Simulation summary

Within GGA-PBEsol, Cu2Sb-type MnAlGe (space group P4/nmm) is found to have a unit cell volume (Z = 2) of 86.28 Å³ and a volume per atom of 14.38 Å³.
MgScHf (space group P4/nmm) was studied in GGA-PBEsol, where its unit cell volume (6 atoms) equals 133.3 Å³.